GW (G₀W₀@r²SCAN) predicts that chalcopyrite Ga$_{0.5}$Al$_{0.5}$As (start: r²SCAN) has a calculated band-gap energy of 2.29 eV.

r²SCAN+rVV10 predicts that Na$_2$PbBr$_4$ (space group Cmmm, #65) has a B$_0$ of 16 GPa.